Calculated properties

BaSnCO in P3m1, No. 156
functional: PW91
volume of the conventional unit cell: 84.52 Å³
number of atoms in the cell: 4

TiPtS2Se2 in P-3m1, No. 164
functional: HSE06+D3(BJ)
volume of the conventional unit cell: 116.2 Å³
number of formula units Z: 1

W2Ti2GeSi7 in P4mm
functional: PBEsol
volume of the conventional unit cell: 165.4 Å³
number of atoms in the cell: 12
volume per atom: 13.78 Å³

SrNiPb2 in Cmcm, No. 63
functional: SevenNet-l3i5 (machine-learned potential)
volume of the conventional unit cell: 442.8 Å³
number of formula units Z: 4
volume per atom: 27.67 Å³

C2H6ClNO4S2 in P21/c, No. 14
functional: r²SCAN+rVV10
volume of the conventional unit cell: 709.8 Å³
number of formula units Z: 4

Ge2O3 in P21/c
functional: PBE
volume of the conventional unit cell (Z = 4): 227.4 Å³

FePd3C in R-3m, No. 166
functional: r2SCAN
volume of the conventional unit cell (hexagonal axes): 826.8 Å³
number of formula units Z: 12
volume per atom: 13.78 Å³

Sc4Co3Rh in Pmmm
functional: r2SCAN
volume of the conventional unit cell (8 atoms): 126.3 Å³
volume per atom: 15.79 Å³

K2Pb2Si2O7 in P-3
functional: SevenNet-0 (machine-learned potential)
volume of the conventional unit cell (Z = 1): 223.8 Å³
volume per atom: 17.21 Å³

RnF3 in P21/c
functional: r²SCAN+D3(BJ)
volume of the conventional unit cell (Z = 4): 303.5 Å³

BaCaZr2O6 in Amm2
functional: PBE
volume of the conventional unit cell: 298.8 Å³
number of formula units Z: 2

Ba5Ca in P4/mmm
functional: HISS
volume of the conventional unit cell (Z = 1): 384.4 Å³